Simulation summary

## Ta2Co (I4/mcm), +1.6% uniaxial strain along [001]
r²SCAN results
mean transverse strain: -0.428 %

## trigonal Al₃NPAs (P3m1), under uniaxial strain of -1% in the [11̄00] direction
r²SCAN results
mean transverse strain: 0.301 %